## ZrMoSe2Te2 (space group P-6m2, No. 187)
rVV10 results
D_calc: 6.475 g/cm^3
average nearest-neighbor distance: 2.767 Å
a-axis length: 3.579 Å
c lattice constant: 13.88 Å
average distance from the Zr site to its 6 nearest neighbors: 2.910 Å